NbCuGe in I4/mmm / r²SCAN / B0: 178 GPa
WNiB2 in Pnma / r²SCAN / E_f: -0.3 eV/atom
CaGeSe2 in R-3m, neutral vacancy on the germanium sublattice / r²SCAN+rVV10 / change in total cell magnetization due to one vacancy: 0.00 Bohr magnetons
brookite TiO2, -0.8% uniaxial strain along [001] / r²SCAN+D3(BJ)-ATM / lowest zone-centre optic mode frequency (negative when imaginary): 124.3 cm⁻¹ / one-third of the trace of the high-frequency dielectric tensor: 6.382 / mean long-wavelength refractive index: 2.526 [experiment: unstrained TiO2 (brookite, Pbca): refractive index = 2.583 (single crystal, lower of two listed indices); unstrained TiO2 (rutile, P42/mnm): electronic permittivity = 7.37 (weighted mean over directions)]
Sb4SSeTe4 in R3m, neutral vacancy on the tellurium sublattice (site 3 of 4), 40-atom cell / HISS / calculated largest energy gap near the Fermi level: 0.328 eV / calculated highest occupied to lowest unoccupied eigenvalue gap: 0.328 eV
YAu2ZnGa2 in P-3m1 / r²SCAN / absorptive part of the interband relative permittivity at 0.5 eV: 57 / absorptive part of the interband relative permittivity at 0.75 eV: 40 / absorptive part of the interband relative permittivity at 1 eV: 27 / absorptive part of the interband relative permittivity at 1.25 eV: 29 / absorptive part of the interband relative permittivity at 1.5 eV: 26 / absorptive part of the interband relative permittivity at 2 eV: 14
Sr2PbMnCl8 in P2/m / r²SCAN+U+rVV10 / ΔE_hull: 75 meV/atom / ρ: 3.43 g/cm3 / ΔHf (incl. SOC): -2.083 eV/atom
GeS2 in P42/nmc, at 4 GPa / DFT-LDA / directionally averaged hole effective mass (harmonic mean): 1.117 m₀